Computed values

Ta<sub>4</sub>Nb<sub>4</sub>Cr<sub>12</sub>CoNi<sub>3</sub> (C2/m) / SevenNet-l3i5 (machine-learned potential) / bulk modulus 210 GPa
Y2CoNiSn4 (Pm) / r²SCAN / bulk modulus 82 GPa
delafossite AgCrO2 (R-3m) / r2SCAN+U / bulk modulus 162 GPa
La<sub>3</sub>MnFeSe<sub>7</sub> (P6<sub>3</sub>) / r²SCAN / bulk modulus 49 GPa
Y<sub>2</sub>Al<sub>2</sub>GeSi (Amm2) / r²SCAN / bulk modulus 91 GPa
VSi4C5 (P3m1) / PET-OMat-S (machine-learned potential) / bulk modulus 203 GPa
MgAg<sub>4</sub>Sb (C2/m) / r²SCAN / bulk modulus 77 GPa
La<sub>2</sub>RuCu<sub>3</sub>Sn<sub>4</sub> (P-4m2) / r²SCAN / bulk modulus 89 GPa
Mg<sub>2</sub>Co<sub>3</sub>Cu (R-3m) / r²SCAN / bulk modulus 111 GPa
MgHf<sub>2</sub>O<sub>5</sub> (Cmcm) / r²SCAN / bulk modulus 161 GPa
Ba<sub>2</sub>CaLaTe<sub>4</sub> (P2/m) / r2SCAN+rVV10 / bulk modulus 41 GPa
Ca5Bi2I4 (P2/m) / r2SCAN+rVV10 / bulk modulus 20 GPa
PbSbAsO<sub>6</sub> (P312), lattice parameters set to BaSbAsO<sub>6</sub> values / r²SCAN / bulk modulus 86 GPa
C10H12CuN8S2 (P21/c) / r2SCAN+rVV10 / bulk modulus 16 GPa
Sc<sub>4</sub>Ag<sub>2</sub>AuAl (R-3m) / GGA-PBEsol / bulk modulus 95 GPa
CaLaH5 (P4/mmm) / GGA-PBEsol / bulk modulus 65 GPa